Computed values

Calculations on TiB₄ (titanium boride) (P6/mmm) with DFT (r2SCAN) yield a unit cell volume of 77.60 Å³, a number of atoms in the cell of 10 and a volume per atom of 7.760 Å³.

With PET-MAD-S 1.6 (machine-learned potential), we obtain for FrRbK₂BrCl₃ (Pm) a unit cell volume of 299.8 Å³ and a number of atoms in the cell of 8.

Calculations on YSi₃ (yttrium silicide) (I4/mmm) with DFT (r2SCAN) yield a unit cell volume of 565.1 Å³ and a number of atoms in the cell of 32.

With r2SCAN+rVV10, we obtain for CaBe₂As₂ (calcium beryllium arsenide) (Pnma) a unit cell volume of 340.0 Å³ and a number of atoms in the cell of 20.

Calculations on zirconium monogermanide (Cmcm) with PET-OMat-S (machine-learned potential) yield a unit cell volume of 172.6 Å³ and a number of atoms in the cell of 8.

Calculations on ordered Sn₀.₅Ge₀.₅ (C2/m) with PET-OMat-S (machine-learned potential) yield a volume of the unit cell of 190.8 Å³ and a number of atoms in the cell of 8.

Calculations on ZrTiSe₃S₃ (Pm) with r2SCAN+D3(BJ)-ATM yield a unit cell volume of 170.8 Å³ and a number of formula units Z of 1.

With mBEEF, we obtain for Sr2SnO4 (Fddd) a unit-cell volume (Z = 8) of 1008 Å³.